With r2SCAN+rVV10, we obtain for Fr4SrCdPo4 (space group I222) a ρ of 6.12 g/cm^3.
With DFT-r2SCAN, we obtain for TaCo4Zn (space group F-43m) a ρ of 10.9 g/cm^3.
With DFT-r2SCAN, we obtain for PtCu5Zn3 (space group Imm2) a ρ of 10.40 g/cm^3, an energy relative to the most stable decomposition products of 35 meV per atom, a cohesive energy (E_coh) of 3.46 eV per atom and a total density of states (TDOS) at E_F of 0.33 per eV per atom.
With r2SCAN+rVV10, we obtain for CrAs (space group P4/nmm) a ρ of 6.39 g/cm^3, a cohesive energy (E_coh) of 3.70 eV per atom and a total density of states (TDOS) at E_F of 0.319 per eV per atom. Measurements on CrAs (B31 (MnP type), Pnma) find a density of 6.81 g/cm³.